## Mg2Zn3SeS4 (space group #119)
r²SCAN results
remark: signs depend on the cell's orientation
piezoelectric strain coefficient (d15): -7.4 pC/N
piezoelectric strain coefficient (d31): -1.7 pC/N

## SnV4O12 (space group #5)
r²SCAN results
remark: signs depend on the cell's orientation
piezoelectric strain coefficient (d34): 9.9 pC/N
piezoelectric strain coefficient (d36): -4.1 pC/N